diamond-cubic germanium by HSE06+D3 -> Γ-point TO mode frequency 313 cm^-1, zone-centre longitudinal optic mode frequency 313 cm^-1 [measured: zone-centre TO phonon = 298 cm⁻¹ (diamond, 300 K, Raman), zone-centre LO phonon = 301 cm⁻¹ (diamond, 298 K)]